First-principles data

Compound & Symmetry & Functional & Froehlich coupling parameter of the electron polaron & Electron polaron binding energy [meV] & Polaron mass for electrons [m0] & Fröhlich electron-phonon coupling parameter for holes & Hole-polaron binding energy Eb [meV] & Effective mass of the hole polaron [m0] \\
\hline
In2AlAsSe3 & Cm & r2SCAN+rVV10 and r2SCAN & 0.442 & 9.9 & 0.15 & 1.24 & 29 & 1.3 \\